According to a learned potential, harmonic, on a structure that the potential relaxed and DFT didn't, CdCsP (P63/mmc) has a ratio of the lowest phonon gap's upper edge to its lower (1 if there is no gap) by a learned potential of 1.97, a zero-point energy by a learned potential of 23.5 meV per atom and a vibrational entropy at 298 K by a learned potential of 133.2 J/(mol K).

At the a learned potential, harmonic, on a structure that the potential relaxed and DFT didn't level, NaCoF3 (R3) shows a ratio of the lowest phonon gap's upper edge to its lower (1 if there is no gap) by a learned potential of 1, a zero-point energy by a learned potential of 44.6 meV per atom and a vibrational entropy at 298 K by a learned potential of 137.5 J/(mol K).

At the a learned potential, harmonic, on a structure that the potential relaxed and DFT didn't level, Ta3As2O10F (C2) shows a ratio of the lowest phonon gap's upper edge to its lower (1 if there is no gap) by a learned potential of 1, a zero-point energy by a learned potential of 71.2 meV per atom and a vibrational entropy at 298 K by a learned potential of 309 J/(mol K).

At the a learned potential, harmonic, on a structure that the potential relaxed and DFT didn't level, Ge4Ir2S5 (Cmc21) shows a ratio of the lowest phonon gap's upper edge to its lower (1 if there is no gap) by a learned potential of 1.08, a zero-point energy by a learned potential of 44.3 meV per atom and a vibrational entropy at 298 K by a learned potential of 283 J/(mol K).

At the a learned potential, harmonic, on a structure that the potential relaxed and DFT didn't level, CrLaO4F (Pnma) shows a ratio of the lowest phonon gap's upper edge to its lower (1 if there is no gap) by a learned potential of 1.18, a zero-point energy by a learned potential of 66.3 meV per atom and a vibrational entropy at 298 K by a learned potential of 168.7 J/(mol K).

According to PET-OMat, harmonic, on a structure that the potential relaxed and DFT didn't, VUTlO6 (P21/c) has a ratio of the lowest phonon gap's upper edge to its lower (1 if there is no gap) by a learned potential of 1.12, a zero-point energy by a learned potential of 59.1 meV per atom and a vibrational entropy at 298 K by a learned potential of 246.6 J/(mol K).

At the a learned potential, harmonic, on a structure that the potential relaxed and DFT didn't level, ordered Ba0.5Sr0.5O (P63/mmc) shows a ratio of the lowest phonon gap's upper edge to its lower (1 if there is no gap) by a learned potential of 1, a zero-point energy by a learned potential of 38.4 meV per atom and a vibrational entropy at 298 K by a learned potential of 59.2 J/(mol K).

According to a learned potential, harmonic, on a structure that the potential relaxed and DFT didn't, Pb2Pt (Pa-3) has a ratio of the lowest phonon gap's upper edge to its lower (1 if there is no gap) by a learned potential of 1, a zero-point energy by a learned potential of 15.5 meV per atom and a vibrational entropy at 298 K by a learned potential of 154.8 J/(mol K).